PET-MAD-S 1.6 (machine-learned potential) predicts that MgGeN$_{2}$ (R3m, #160) (ε_[0001] = -0.5%, uniaxial) has a volume per atom of 12 A^3/atom. r2SCAN gives YMg$_{3}$Co (P2$_{1}$/m, #11) a C$_{44}$ of 5.9 GPa, a C$_{55}$ of 10.0 GPa, a C$_{66}$ of 31.8 GPa, a C$_{15}$ of 12.8 GPa, a C$_{25}$ of -0.3 GPa and a C$_{35}$ of -4.5 GPa.